First-principles data

VHf3N4 in P-6m2 was studied in DFT-LDA, where its volume of the conventional unit cell (Z = 1) equals 83.58 Å³.